CHGNet 0.3.0 (machine-learned potential) gives MnGaF6 in R-3 a conventional cell volume (hexagonal axes) of 304.9 Å³ and a number of formula units Z of 3.

PBEsol predicts that YCoSb2 in #129 has a volume of the conventional unit cell (Z = 2) of 170.1 Å³ and a volume per atom of 21.27 Å³.

MACE-MPA-0 (machine-learned potential) predicts that hexagonal ZnTe in #186 has a unit cell volume of 119.7 Å³, a number of atoms in the cell of 4 and a volume per atom of 29.92 Å³.

PET-MAD-S 1.6 (machine-learned potential) predicts that Cs2ZnBr4 in #62 has a conventional cell volume (28 atoms) of 1074 Å³.